Formula  Symmetry  Case  Functional  Result
LaNiZn3  Cmcm  -  r2SCAN  real part of the dielectric function at 633 nm -6.4; imaginary permittivity ε″ at 633 nm 18
Co2Ni8Ge  C2/m  -  r2SCAN  EFG tensor eigenvalue V_zz for Co 1.67 ×10²¹ V/m²; EFG asymmetry parameter η at the Co site 0.27; abs(C_Q) for Co 16.9 MHz; highest Co NQR frequency 3.60 MHz; EFG tensor eigenvalue V_zz for Ge -0.75 ×10²¹ V/m²; EFG asymmetry parameter η at the Ge site 0.01
K2NiPuO6  I4/mmm  -  r2SCAN+U  EFG tensor eigenvalue V_zz for K -0.43 ×10²¹ V/m²; EFG asymmetry parameter η at the K site 0.00; abs(C_Q) for K 0.624 MHz; highest K NQR frequency 0.312 MHz; EFG tensor eigenvalue V_zz for Ni 3.89 ×10²¹ V/m²; EFG asymmetry parameter η at the Ni site 0.00
LiAlP2S6  C2/c  at 600 K  r2SCAN+rVV10  median group velocity of heat-carrying phonons along the direction of highest thermal conductivity 2.7 km/s; median lifetime of heat-carrying phonons along the direction of highest thermal conductivity 3.7 ps